DFT results

We ran HSE06 on interstitial H in Na3AgO2 (Ibam) and found that its transition level above valence band (+1/0) is 1.55 eV, its transition level below conduction band (+1/0) is 0.72 eV, its transition level above valence band (0/-1) is 2.09 eV and its transition level below conduction band (0/-1) is 0.19 eV.